Task: estimate the HSE06 with r²SCAN's spin-orbit shift result for a bilayer with MoSe₂ on top of MoSi₂N₄.
Answer: calculated band gap of MoSi₂N₄ 2.40 eV and calculated band gap of MoSe₂ 1.79 eV